Pd3Cu3Sn2 [Pmmm] by DFT-HSE06 => unit cell volume 121.6 Å³, number of formula units Z 1
CuVO3 [C2/m] by DFT-r2SCAN => cell volume (20 atoms) 222.0 Å³
Tl$_{2}$SnF$_{6}$ [P$\bar{3}$m1] by DFT-PBEsol => volume of the conventional unit cell (Z = 1) 150.0 Å³, volume per atom 16.66 Å³
Sr$_{2}$Bi$_{3}$FeO$_{12}$ [P$\bar{3}$1m] by DFT-r2SCAN => unit cell volume (Z = 2) 544.7 Å³
NaMnAsPO$_{7}$ [P1] by r2SCAN+U => conventional cell volume 127.4 Å³, number of atoms in the cell 11
Rb$_{3}$ErV$_{2}$O$_{8}$ [P$\bar{3}$m1] by CHGNet 0.3.0 (machine-learned potential) (remark: not the ground state) => volume of the unit cell 256.5 Å³, number of atoms in the cell 14, volume per atom 18.32 Å³
TaPt [P4/mmm] by TM => volume of the conventional unit cell 31.94 Å³, number of atoms in the cell 2, volume per atom 15.97 Å³
Ga$_{2}$SiO$_{3}$ [P2$_{1}$] by DFT-r2SCAN => cell volume (60 atoms) 863.4 Å³, volume per atom 14.39 Å³
In3Al3P2Sb4 [P3m1] by DFT-PBEsol => volume of the conventional unit cell (12 atoms) 344.9 Å³
NaCaPO4 [Cmcm] by DFT-r2SCAN => volume of the unit cell 351.4 Å³, number of formula units Z 4
GeAs [P3m1] by r2SCAN+D4 => unit cell volume 189.1 Å³, number of atoms in the cell 8
WCrO$_{6}$ [P4cc] by DFT-r2SCAN => volume of the conventional unit cell 201.6 Å³, number of atoms in the cell 16, volume per atom 12.60 Å³